{"compound": "anti-CdI2-type disilver monofluoride", "method": "r2SCAN", "unit cell volume (Z = 1) [Å³]": 44.49}
{"compound": "Ti3Al (trititanium aluminide)", "space_group": "P6_3/mmc, hexagonal", "method": "r2SCAN", "unit cell volume (8 atoms) [Å³]": 132.5, "volume per atom [Å³]": 16.56}
{"compound": "Tl3AgSe2O6", "space_group": "P-3m1, trigonal", "method": "r²SCAN+rVV10", "unit cell volume [Å³]": 222.0, "number of formula units Z": 1}
{"compound": "C3Si5", "space_group": "Cm, monoclinic", "method": "PBEsol", "unit cell volume (16 atoms) [Å³]": 214.2}
{"compound": "Al2Ga2N3Sb", "space_group": "Cm, monoclinic", "method": "PET-OMAD-S (machine-learned potential)", "unit cell volume [Å³]": 259.7, "number of formula units Z": 2}
{"compound": "FeAgK2Br6", "space_group": "P2_1/c, monoclinic", "method": "r²SCAN+rVV10", "unit cell volume [Å³]": 567.4, "number of formula units Z": 2}
{"compound": "TiMo2Cr", "space_group": "F-43m", "method": "r2SCAN", "unit cell volume (16 atoms) [Å³]": 237.8, "volume per atom [Å³]": 14.86}
{"compound": "Sr2PbO3", "space_group": "C2", "method": "r²SCAN+rVV10", "unit cell volume [Å³]": 417.1, "number of formula units Z": 4}
{"compound": "NaMnO2 (sodium manganese(III) oxide)", "space_group": "P-1, triclinic", "method": "MACE-MPA-0 (machine-learned potential)", "unit cell volume (4 atoms) [Å³]": 45.89, "volume per atom [Å³]": 11.47}
{"compound": "Ga3InAs4", "space_group": "P3m1, trigonal", "method": "PBEsol", "unit cell volume [Å³]": 192.5, "number of formula units Z": 1}
{"compound": "Pt3Nb", "space_group": "Pm-3m, cubic", "method": "optPBE-vdW", "unit cell volume [Å³]": 64.69, "number of formula units Z": 1}
{"compound": "AlCuNi", "space_group": "F-43m, cubic", "method": "PBE", "unit cell volume [Å³]": 173.6, "number of formula units Z": 4}
{"compound": "SnTiZr", "space_group": "P-62m, hexagonal", "method": "PET-MAD-S 1.6 (machine-learned potential)", "unit cell volume (Z = 3) [Å³]": 189.8}
{"compound": "Al4Ga3Zn", "space_group": "Imm2, orthorhombic", "method": "r2SCAN", "unit cell volume (16 atoms) [Å³]": 273.3, "volume per atom [Å³]": 17.08}
{"compound": "CaMg2Sb2", "space_group": "P-3m1", "method": "PET-OMat-S (machine-learned potential)", "unit cell volume [Å³]": 144.4, "number of formula units Z": 1}
{"compound": "Sc2S3", "space_group": "C2/m", "method": "LDA", "unit cell volume [Å³]": 401.2, "number of atoms in the cell": 20, "volume per atom [Å³]": 20.06}